DFT results

With r2SCAN meta-GGA, we obtain for Y6NiRu [Pmc21] a volume per atom of 26.8 Å³/atom. Calculations on electron carriers in ZnBaPF [P4/nmm, No. 129] with r2SCAN with spin–orbit coupling (remark: The undoped crystal's own electrons and holes change the coefficient by 10 μV/K or more up to 10¹⁸ per cm³ at 900 K, and the second set's often at heavier doping and lower temperature too. Those values hang on the gap, and on giving electrons and holes the same relaxation time. r2SCAN usually makes a gap too narrow. HSE06 gives these bands a gap of 1.19 eV) yield a peak thermoelectric power factor per relaxation time at 300 K of 4.6 ×10¹⁰ W/(m K² s), a peak thermoelectric power factor per relaxation time at 600 K of 11 ×10¹⁰ W/(m K² s) and a peak thermoelectric power factor per relaxation time at 900 K of 16 ×10¹⁰ W/(m K² s). With r2SCAN meta-GGA, we obtain for Mn12Sm2P7 [P-6, No. 174] a volume per atom of 14.4 Å³/atom. With PET-OMAD-S (machine-learned potential), we obtain for Al2Ga3InN6 [Cm, No. 8] (remark: without LO-TO splitting) an ω_max(Γ) of 738 cm^-1.